Simulation summary

Formula  Space group  Method  Refractive-index anisotropy Δn at 589 nm (when below the direct energy gap)  n at 589 nm (for ħω < direct E$_{g}$)
Ti$_{5}$MgSb$_{2}$O$_{16}$  Cmmm, orthorhombic  r2SCAN with independent particles and HSE06's gap, at 589 nm  0.206  2.31